First-principles data

compound	space group	method	result
monoclinic K₄AuICl₂	P2/m, monoclinic	rev-vdW-DF2	unit cell volume (Z = 1) 285.6 Å³
rhombohedral Bi₃AsTe₆	R3m, rhombohedral	MACE-MPA-0+D3(BJ) (machine-learned potential)	unit cell volume (hexagonal axes, Z = 3) 958.0 Å³
trigonal Ru₃SiGe₄	P3m1, trigonal	DFT (PBEsol)	unit cell volume (8 atoms) 139.7 Å³
cubic Cs₂LiRhF₆	Fm3̄m, cubic	DFT-LDA	unit cell volume (40 atoms) 577.0 Å³
monoclinic Ru₂NiCu	Cm, monoclinic	PET-OMat-S (machine-learned potential)	unit cell volume 101.3 Å³; number of atoms in the cell 8
Zr3SiO8	P4/mmm	DFT-LDA	unit cell volume 119.4 Å³; number of formula units Z 1; volume per atom 9.954 Å³
monoclinic Na₃Ag₂AuC₆	C2/m, monoclinic	SOGGA11	unit cell volume 534.7 Å³; number of formula units Z 2
orthorhombic MgInZn₂	Cmmm, orthorhombic	DFT (PBEsol)	unit cell volume (Z = 2) 148.7 Å³
rhombohedral InS	R3m, rhombohedral	PBE+D3(BJ)	unit cell volume (hexagonal axes, Z = 6) 312.9 Å³
triclinic CoNiAl₁₂	P1̄, triclinic	DFT (r2SCAN)	unit cell volume (14 atoms) 210.4 Å³; volume per atom 15.03 Å³
monoclinic LaRuF₇	P2/c, monoclinic	r²SCAN+rVV10	unit cell volume (Z = 2) 221.4 Å³; volume per atom 12.30 Å³
FeNi3Pd12	P4/mmm	DFT (r2SCAN)	unit cell volume (Z = 1) 225.8 Å³
triclinic Sr₁₀Fe₅WMo₄O₃₀	P1̄, triclinic	r²SCAN+U	unit cell volume 619.5 Å³; number of formula units Z 1; volume per atom 12.39 Å³
CoAuCuIn3	P-3m1	MACE-MPA-0 (machine-learned potential)	unit cell volume 241.1 Å³; number of atoms in the cell 12
tetragonal Mg₂ZrTiO₆	P4mm, tetragonal	DFT (PBEsol)	unit cell volume 131.3 Å³; number of atoms in the cell 10
trigonal CsLuCdBr₆	P312, trigonal	mBEEF	unit cell volume 365.5 Å³; number of atoms in the cell 9